Within r²SCAN, ScRhZn (space group Cmcm, no. 63) is found to have a plasma frequency of 4.62 eV, a rms Fermi velocity of 4.99 ×10⁵ m/s, a resistivity times mean free path of 12.4 ×10⁻¹⁶ Ω m², a lowest plasma frequency of 3.81 eV, a highest plasma frequency of 5.14 eV and a resistivity times mean free path along best axis of 10.7 ×10⁻¹⁶ Ω m².
Within r²SCAN, Sr2PdAu3Ge4 (space group P-4m2, no. 115) is found to have a plasma frequency of 4.95 eV, a rms Fermi velocity of 6.71 ×10⁵ m/s, a resistivity times mean free path of 14.3 ×10⁻¹⁶ Ω m², a lowest plasma frequency of 3.55 eV, a highest plasma frequency of 5.53 eV and a resistivity times mean free path along best axis of 11.4 ×10⁻¹⁶ Ω m².